MoRu3NiSi7 (Pmm2)
functional: DFT-r2SCAN
unit cell volume: 177.2 Å³
number of atoms in the cell: 12

KTh4As5 (R-3m)
functional: DFT-r2SCAN
unit cell volume (hexagonal axes): 877.8 Å³
number of atoms in the cell: 30
volume per atom: 29.26 Å³

Cu4ZrS4 (I-42m)
functional: DFT (LDA)
volume of the conventional unit cell (18 atoms): 310.6 Å³

Al4P3Sb (Pmm2)
functional: HISS+SOC
cell volume V: 177.7 Å³
number of formula units Z: 1